## WC-type MoN in P-6m2, dilute W solute
r2SCAN results
remark: it replaces Mo
solution energy E_sol at solute saturation: 0.39 eV
solute misfit volume: 0.3 Å³ per solute atom

## rock-salt HfN in Fm-3m, dilute Si solute
r2SCAN results
remark: it replaces N
solution energy E_sol at solute saturation: 3.81 eV
solute misfit volume: 13.8 Å³ per solute atom

## Mo2C in P-31m, dilute Se solute
r2SCAN results
remark: it replaces C
solution energy E_sol at solute saturation: 4.26 eV
solute misfit volume: 14.3 Å³ per solute atom

## orthorhombic ruthenium iridium oxide (RuIr3O8) in Immm, dilute-limit Co incorporation
r2SCAN results
remark: it replaces Ru
solution energy E_sol at solute saturation: 0.36 eV
solute misfit volume: -5.3 Å³ per solute atom

## orthorhombic zirconium aluminum nitride (Zr3AlN) in Cmcm, dilute O at the N position (O_N)
r2SCAN results
solution energy E_sol at solute saturation: -0.07 eV
solute misfit volume: -0.8 Å³ per solute atom